Nb₂Mo₃ in #166 | PBEsol+DMFT | electronic heat capacity coefficient γ 7.525 mJ/(mol K²) [experiment: Nb0.4Mo0.6 (alloy, bcc, Im-3m): Sommerfeld coefficient 1.62 mJ/(mol K²)]
ScMg₃Zn₄ in #139 | DFT-r2SCAN | energy above hull 49 meV/atom | cohesive energy 2.06 eV/atom | states at Fermi level 0.37 per eV per atom | unenhanced Sommerfeld coefficient 7.04 mJ/(mol K²) | density 4.49 g/cm³
NiTe in #160, at the lattice parameters of PdTe | PBEsol+DMFT | electronic heat capacity coefficient γ 4.506 mJ/(mol K²)
MnAu₃ in #139 | DFT-r2SCAN | energy above hull 16 meV/atom | cohesive energy 3.60 eV/atom | states at Fermi level 0.35 per eV per atom | unenhanced Sommerfeld coefficient 3.28 mJ/(mol K²) | density 15.77 g/cm³ | formation energy with spin-orbit coupling -0.232 eV/atom
Zr₆NiSb₂ in #189 | DFT-r2SCAN | energy above hull 0.0 meV/atom | cohesive energy 5.53 eV/atom | states at Fermi level 0.73 per eV per atom | unenhanced Sommerfeld coefficient 15.57 mJ/(mol K²) | density 7.34 g/cm³ | formation energy with spin-orbit coupling -0.653 eV/atom
CaYIn₂ in #123 | DFT-r2SCAN | energy above hull 11 meV/atom | cohesive energy 3.34 eV/atom | states at Fermi level 0.49 per eV per atom | unenhanced Sommerfeld coefficient 4.60 mJ/(mol K²) | density 5.47 g/cm³
Nb₂S in #129 | r2SCAN+D4, harmonic | ratio of the lowest phonon gap's upper edge to its lower (1 if there is no gap) by r2SCAN 1 | zero-point energy by r2SCAN 38.9 meV per atom | vibrational entropy at 298 K by r2SCAN 83.4 J/(mol K)
LaCo2Al in R-3m | DFT-r2SCAN | energy above hull 88 meV/atom | cohesive energy 4.46 eV/atom | states at Fermi level 0.65 per eV per atom | unenhanced Sommerfeld coefficient 6.12 mJ/(mol K²) | density 5.93 g/cm³
VSn in #191, (101̄0) plane strained biaxially by +2% | PBEsol+DMFT | electronic heat capacity coefficient γ 7.956 mJ/(mol K²)
La3Ni3Ge2 in Cmcm | DFT-r2SCAN | energy above hull 89 meV/atom | cohesive energy 4.76 eV/atom | states at Fermi level 0.63 per eV per atom | unenhanced Sommerfeld coefficient 11.84 mJ/(mol K²) | density 6.91 g/cm³
NbCo4Pt in F-43m, +3% biaxial strain in the (001) plane | PBEsol+DMFT | electronic heat capacity coefficient γ 76.62 mJ/(mol K²)
Gd₂CoSi₂ in #12 | DFT-r2SCAN | energy above hull 33 meV/atom | cohesive energy 5.14 eV/atom | states at Fermi level 0.58 per eV per atom | unenhanced Sommerfeld coefficient 6.85 mJ/(mol K²) | density 7.38 g/cm³
RuOCl₂ in #71 | r2SCAN+rVV10 | vibrational entropy (50 K) 7.6 J/(mol K) | vibrational entropy (100 K) 25.6 J/(mol K) | vibrational entropy (200 K) 64.4 J/(mol K) | vibrational entropy (298 K) 95.6 J/(mol K) | vibrational entropy (600 K) 158.0 J/(mol K) | vibrational entropy (1000 K) 207.2 J/(mol K)
SrPtIn5 in P4/mmm | DFT-r2SCAN | energy above hull 43 meV/atom | cohesive energy 3.28 eV/atom | states at Fermi level 0.33 per eV per atom | unenhanced Sommerfeld coefficient 5.46 mJ/(mol K²) | density 8.18 g/cm³ | formation energy with spin-orbit coupling -0.491 eV/atom
Y₃Sb₂P in #164 | r2SCAN+rVV10 | energy above hull 36 meV/atom | cohesive energy 5.22 eV/atom | states at Fermi level 0.13 per eV per atom | unenhanced Sommerfeld coefficient 1.80 mJ/(mol K²) | density 5.53 g/cm³ | formation energy with spin-orbit coupling -1.531 eV/atom
Co₂Si₃ in #164 | PBEsol+DMFT | electronic heat capacity coefficient γ 4.615 mJ/(mol K²)